Calculated properties

GGA-PBEsol run on AgTi2As3 in No. 115 (remark: without LO-TO splitting) finished: top zone-centre optical mode = 270 1/cm
HSE06 run on cubic neodymium aluminate, holes finished: maximum S²σ/τ at 300 K = 15 ×10¹⁰ W/(m K² s), maximum S²σ/τ at 600 K = 46 ×10¹⁰ W/(m K² s), maximum S²σ/τ at 900 K = 77 ×10¹⁰ W/(m K² s)
HSE06 run on ZrSnSe4 in No. 10 finished: calculated band gap = 0.00 eV
r²SCAN run on half-Heusler MgAuSn finished: intrinsic resistivity at 300 K = 7.4 μΩ cm